monoclinic Fe$_2$Cl$_3$F [C2/m, monoclinic] / r²SCAN+U+rVV10 shifted to the HSE06 gap / n$_∞$ 1.75 / electronic dielectric constant 3.08 / real refractive index (589 nm) 1.78 / long-wavelength Δn 0.046 / refractive-index anisotropy at 589 nm 0.053 / V-number 35
cubic Ba$_2$NdPaO$_6$ [Fm$\bar{3}$m, cubic] / r²SCAN shifted to the HSE06 gap (remark: 4f levels left out) / n$_∞$ 1.93 / electronic dielectric constant 3.72 / real refractive index (589 nm) 1.96 / V-number 41 / direct absorption onset at α = 1 μm⁻¹ 5.94 eV / calculated absorption threshold measured from the band-gap energy 0.70 eV
ordered Cs1.5K0.5ZnH4 [P-3m1] / r²SCAN shifted to the HSE06 gap / n$_∞$ 1.72 / electronic dielectric constant 2.96 / real refractive index (589 nm) 1.76 / long-wavelength Δn 0.005 / refractive-index anisotropy at 589 nm 0.005 / V-number 24
monoclinic C$_{10}$H$_{10}$N$_8$O$_6$S [C2/c, monoclinic] / r²SCAN+rVV10 shifted to the HSE06 gap / n$_∞$ 1.80 / electronic dielectric constant 3.23 / real refractive index (589 nm) 1.84 / long-wavelength Δn 0.461 / refractive-index anisotropy at 589 nm 0.522 / V-number 23